DFT results

triclinic V2O3F4 in P1 was studied in r²SCAN+U, where its volume of the unit cell (18 atoms) equals 270.5 Å³.
ZnSbCl7 in C2/m was studied in r²SCAN+rVV10, where its conventional cell volume (36 atoms) equals 1010 Å³ and its volume per atom equals 28.05 Å³.
RbC8I in Imm2 was studied in rev-vdW-DF2, where its cell volume V (Z = 2) equals 329.0 Å³ and its volume per atom equals 16.45 Å³.
rhombohedral WSSe in R3m was studied in r²SCAN+D3(BJ), where its cell volume (hexagonal axes) equals 172.9 Å³ and its number of formula units Z equals 3.
tetragonal SnGePb14 in P-4m2 was studied in PBEsol, where its unit cell volume equals 632.0 Å³, its number of formula units Z equals 1 and its volume per atom equals 39.50 Å³.
cubic perovskite IrBaO3 was studied in CHGNet 0.3.0 (machine-learned potential), where its cell volume (5 atoms) equals 68.15 Å³ and its volume per atom equals 13.63 Å³.
AuGa2 in Fm-3m was studied in PBE, where its volume of the conventional unit cell (12 atoms) equals 239.4 Å³.
Within SevenNet-l3i5 (machine-learned potential), rhombohedral Ga3AlAg4O8 in R-3m is found to have a unit cell volume (hexagonal axes) of 587.9 Å³ and a number of atoms in the cell of 48.